Q: What does LDA give for La2O2S (Pnnm)?
A: The unit-cell volume (Z = 2) is 189.4 Å³ and the volume per atom is 18.94 Å³.

Q: What does HSE06 give for Pd4Ni4PtFeMn2 (P1)?
A: The cell volume V is 167.6 Å³, the number of atoms in the cell is 12 and the volume per atom is 13.97 Å³.

Q: What does HSE06 give for VTiTa2Si4 (Pmm2)?
A: The unit cell volume is 118.3 Å³ and the number of atoms in the cell is 8.

Task: estimate the optB86b-vdW result for GaNi5As (P4/mmm).
Answer: cell volume V 84.66 Å³ and number of formula units Z 1